DFT results

crystal	space group	case	theory	remark	result	experiment
NaSbW2O8	I-4, tetragonal	-	HSE06	-	formation energy -1.89 eV/atom	-
HgSb2S2Cl2	C2/m, monoclinic	-	r2SCAN	-	V/N 28.6 Å³/atom	-
Ta2Pd3Ag	P4mm	-	LAK	-	V/N 17.0 Å³/atom	-
YZrSi	P4/nmm	-	r2SCAN	-	Im ε_inter at ħω = 0.5 eV 35; Im ε_inter at ħω = 0.75 eV 32; Im ε_inter at ħω = 1 eV 22; Im ε_inter at ħω = 1.25 eV 18; Im ε_inter at ħω = 1.5 eV 14; Im ε_inter at ħω = 2 eV 17	-
KSi2P3	C2/c, monoclinic	P_i defect	HSE06	-	charge-state transition level (+/0) referenced to the VBM 1.57 eV; charge-state transition level (+/0) under the CBM 0.11 eV; charge-state transition level (0/-) referenced to the VBM 1.59 eV; charge-state transition level (0/-) under the CBM 0.09 eV	-
BaSrAuGeSi2	Fmmm, orthorhombic	-	r2SCAN	-	C11 156 GPa; C12 24.1 GPa; C13 36.3 GPa; C22 101 GPa; C23 23.8 GPa; C33 155 GPa	-
Cs2BrCl5(010)	P2_1/m, monoclinic	-	r2SCAN+rVV10	-	specific surface energy 0.16 J m-2	-
Sr3Pd3Ga8 intermetallic	C2/m, monoclinic	-	r2SCAN	-	free-carrier plasma energy without interband screening 3.33 eV; minimum unscreened plasma energy over polarizations 2.35 eV; lowest plasmon excitation energy 12.88 eV; LSPR quality factor −ε′/ε″ (λ = 633 nm) 0.35; percentage of solar radiation absorbed by an opaque slab 36 %; light transmittance τ_v of a 10 nm layer 22 %	-
PbMg3SeTe3	Pmm2	-	PET-OMat-S+D3(BJ) (machine-learned potential)	-	lowest zone-centre optic mode frequency (negative when imaginary) 23.66 cm^-1	-
La3Rh7B2	I4/mmm	-	r2SCAN	-	La 5d PDOS per atom integrated over occupied states 2.1; centroid of the occupied La 5d PDOS (E_F = 0) -2.32 eV; La 4f PDOS per atom integrated over occupied states 0.3; centroid of the occupied La 4f PDOS (E_F = 0) -1.69 eV; Rh 4d PDOS per atom integrated over occupied states 8.3; centroid of the occupied Rh 4d PDOS (E_F = 0) -2.24 eV	-
Ca3Zn intermetallic	Pnma, orthorhombic	-	r2SCAN	-	Zn 3d PDOS per atom integrated over occupied states 10; centroid of the occupied Zn 3d PDOS (E_F = 0) -7.27 eV	-
ReB2-type WB2	P63/mmc	-	r2SCAN	-	ρλ along the worst axis 37.3 ×10⁻¹⁶ Ω m²	-
ZrWY amorphous alloy (atomic ratio Zr:W:Y = 53:32:15)	-	-	r2SCAN	a learned potential made the glass	density (d) 9.026 g/cm3; average coordination number 12.361; average bond length 3.157 Å; per-atom formation energy 0.271 eV/atom	-
scandium bismuth nitride Sc3BiN	Pm-3m, cubic	-	PBEsol	-	DOS within ~0.2 eV of E_F 0.816 states/eV per atom; Voigt–Reuss–Hill shear modulus 52.97 GPa; Hill-averaged Young's modulus 136.7 GPa; elastic tensor component C11 178.7 GPa; elastic tensor component C12 73.53 GPa; elastic tensor component C44 53.23 GPa	-
silver iodide AgI	F-43m, cubic	-	r2SCAN+rVV10 shifted to the HSE06 gap	-	static index of refraction (electronic only) 2.15; ion-clamped dielectric constant 4.61; n at 589 nm 2.27; lowest photon energy with direct absorption coefficient α_dir ≥ 1 μm⁻¹ 2.52 eV; calculated absorption onset relative to the band gap 0.02 eV; lowest photon energy with direct absorption coefficient α_dir ≥ 10 μm⁻¹ 3.85 eV	refractive index 2.22 (sphalerite, at 589 nm), electronic permittivity 4.72 (zinc blende)
LaAgCu	C2/m	(110) surface, 7.7 Å film	r2SCAN+SOC	-	workfunction 2.35 eV	-
Ti2FeIr2PtAl2	P-4m2	-	MACE-MPA-0 (machine-learned potential)	-	formation energy -0.87 eV/atom	-
niobium tungsten aluminum carbide Nb2WAlC2	P6_3mc, hexagonal	neutral Al_W defect, 48-atom supercell, elemental reference states	PBEsol	-	E_f 0.70 eV	-
strontium titanium oxide SrTiO3	R-3c, rhombohedral	Co_Ti defect, growth conditions giving the lowest defect formation energy	r2SCAN with HSE06 band edges	further charges may be stable; By its imaginary polar vibration the perfect crystal would distort at 0 K, and these numbers are for the undistorted form	E_f(q = -3, E_F = E_VBM) 7.50 eV	-
LaZrNi10 intermetallic	Pmmm, orthorhombic	-	r2SCAN	-	Bader volume averaged over La sites 19.1 Å^3; Bader volume averaged over Zr sites 13.6 Å^3; Bader volume averaged over Ni sites 12.6 Å^3	-
La6BiAs2S3	C2/m, monoclinic	-	r2SCAN+rVV10	-	ε_1 at 633 nm 6.5; imaginary part of the dielectric function at 633 nm 3.6	-
1T-SiTe2	P-3m1, trigonal	Mn_Si defect, 1-in-9 replacement	PET-OMat-S (machine-learned potential)	doubtful: it includes the strain energy of another functional's geometry	substitution energy -1.00 eV	-
GdNiB5O10	P2_1/c, monoclinic	-	r2SCAN+U	-	depth of the other spin channel's band edge below the valence band maximum 0.17 eV; opposite-spin conduction band edge above the CBM 0.71 eV	-
HoNiO3	Pnma	-	r2SCAN+U	4f levels left out	net non-4f magnetic moment 1 μB per formula unit; magnetisation excluding the 4f contribution 0.22 T; degree of spin polarisation at the Fermi energy in per cent (4f moments omitted) 100	-